Simulation summary

| Crystal | Symmetry | Theory | Result |
|---|---|---|---|
| TaTiSi2 | #47 | PET-OMat-S (machine-learned potential) | volume of the unit cell 61.20 Å³; number of formula units Z 1; volume per atom 15.30 Å³ |
| GeSiC2 | #160 | r2SCAN meta-GGA | volume of the unit cell (hexagonal axes) 139.2 Å³; number of formula units Z 3; volume per atom 11.60 Å³ |
| MgIrRhAl | #216 | DFT-LDA | volume of the unit cell (Z = 4) 216.1 Å³ |
| HfAuAgZn | #44 | optPBE-vdW | volume of the unit cell 143.2 Å³; number of formula units Z 2; volume per atom 17.91 Å³ |